{"formula": "Ga3AlN4", "sg": "Pm", "xc": "DFT (LDA)", "volume of the unit cell [Å³]": 87.66, "number of formula units Z": 1, "volume per atom [Å³]": 10.96}
{"formula": "Cd3S2Cl2", "sg": "R-3m, rhombohedral", "xc": "r²SCAN+rVV10", "volume of the unit cell (hexagonal axes, Z = 3) [Å³]": 461.4}
{"formula": "TiVSi2", "sg": "Cmmm", "xc": "PET-OMat-S (machine-learned potential)", "volume of the unit cell [Å³]": 110.8, "number of formula units Z": 2}
{"formula": "fluorite-type AuGa2", "xc": "DFT-r2SCAN", "volume of the unit cell [Å³]": 227.2, "number of formula units Z": 4}